With optB86b-vdW, we obtain for elpasolite Cs2AgInCl6 a conventional cell volume (Z = 4) of 1144 Å³.

With DFT (PBEsol), we obtain for rhombohedral ordered In0.2Ga0.8P0.8As0.2 (R3m, rhombohedral) a conventional cell volume (hexagonal axes) of 649.0 Å³ and a number of atoms in the cell of 30.

Calculations on CdBe3S3Se (Pmm2) with r2SCAN meta-GGA yield a conventional cell volume of 139.9 Å³ and a number of formula units Z of 1.

Calculations on rhombohedral U5BP2S2 (R-3m, rhombohedral) with r2SCAN meta-GGA yield a conventional cell volume (hexagonal axes) of 649.8 Å³ and a number of formula units Z of 3.

Calculations on ScIr2In (P4/mmm) with vdW-DF2 yield a conventional cell volume of 72.53 Å³ and a number of atoms in the cell of 4.

With DFT (PBEsol), we obtain for orthorhombic Ru2Si (Pnma, orthorhombic) a conventional cell volume of 154.4 Å³, a number of atoms in the cell of 12 and a volume per atom of 12.87 Å³.

With r2SCAN meta-GGA, we obtain for monoclinic AgCu4NiSn2 (Pm, monoclinic) a conventional cell volume (Z = 1) of 116.5 Å³.

With MACE-MPA-0 (machine-learned potential), we obtain for rhombohedral NaBiHf2O6 (R3, rhombohedral) a conventional cell volume (hexagonal axes, 30 atoms) of 412.6 Å³.